Computed values

DFT-r2SCAN predicts that hexagonal GaSc4C2As [P-6m2] has a G of 66.8 GPa, an elastic modulus of 165 GPa, a Poisson's ratio ν of 0.24, a crystal density of 4.32 g cm⁻³, a B of 104 GPa and an elastic anisotropy index Aᵁ of 0.08. r2SCAN+rVV10 with HSE06 band edges predicts that an interstitial copper atom in monoclinic PdSe2O5 [C2/c] (remark: further charges may be stable) has an unpaired-spin count for q = +1 of 0.00 and an unpaired-spin count for q = 0 of 1. DFT-r2SCAN predicts that monoclinic ZnCu2SiSe3S [Cm] (temperature: 600 K) has a median mean free path of heat carriers of 75 nm, a median group velocity v_g of the heat carriers of 2.5 km/s and a median τ_ph (heat carriers) of 25 ps. DFT-r2SCAN gives triclinic BaRh2P4O14 [P-1] a ν of the strongest IR band of 979 cm^-1, an integrated IR intensity (strongest peak) of 2922 km/mol, an IR intensity summed over all modes of 17892 km/mol and a highest polar longitudinal optical phonon frequency of 1267 cm^-1.